When Ca<sub>4</sub>Cu<sub>8</sub>GaGeAs<sub>6</sub> in I-42m, tetragonal is calculated with PET-OMAD-S (machine-learned potential), the conventional cell volume (40 atoms) is 681.1 Å³ and the volume per atom is 17.03 Å³.

When CdHg<sub>2</sub>Se<sub>3</sub> in Imm2, orthorhombic is calculated with PBEsol, the conventional cell volume (12 atoms) is 345.1 Å³ and the volume per atom is 28.76 Å³.